Simulation summary

| crystal | space group | theory | T$_{c}$ (aniso. Eliashberg) [K] |
|---|---|---|---|
| NaCaPt$_{2}$P$_{2}$ | Imm2 | anisotropic Eliashberg theory in PBEsol | 5.2 |